{"compound": "LuAl3(BO3)4", "space_group": "R32, #155", "method": "r2SCAN", "field gradient Vzz (Lu) [×10²¹ V/m²]": -10.7, "field gradient's asymmetry (Lu)": 0.00, "quadrupole coupling size (Lu) [MHz]": 904, "highest NQR line (Lu) [MHz]": 194, "field gradient Vzz (Al) [×10²¹ V/m²]": -0.36, "field gradient's asymmetry (Al)": 0.11}
{"compound": "Rb2CuFeSe4", "space_group": "Fddd, #70", "method": "r2SCAN+rVV10", "field gradient Vzz (Rb) [×10²¹ V/m²]": 1.35, "field gradient's asymmetry (Rb)": 0.54, "quadrupole coupling size (Rb) [MHz]": 4.36, "highest NQR line (Rb) [MHz]": 2.28, "field gradient Vzz (Cu) [×10²¹ V/m²]": 0.49, "field gradient's asymmetry (Cu)": 0.47}
{"compound": "LaRhSbO6", "space_group": "P312, #149", "method": "r2SCAN", "field gradient Vzz (La) [×10²¹ V/m²]": -10.9, "field gradient's asymmetry (La)": 0.20, "quadrupole coupling size (La) [MHz]": 54.3, "highest NQR line (La) [MHz]": 11.6, "field gradient Vzz (Rh) [×10²¹ V/m²]": -18.6, "field gradient's asymmetry (Rh)": 0.02}
{"compound": "Y2FeIrSi2", "space_group": "P-4m2, #115", "method": "r2SCAN", "field gradient Vzz (Y) [×10²¹ V/m²]": -1.58, "field gradient's asymmetry (Y)": 0.51}